First-principles data

ferroelectric orthorhombic HfO2(210)/β-Mo2N(101) junction, which rearranged
functional: r²SCAN+rVV10
remark: an idealized interface; this method failed its lab check
inverse interfacial capacitance density in the optical limit: 0.0 m²/F
clamped-ion EOT penalty: 0.0 Å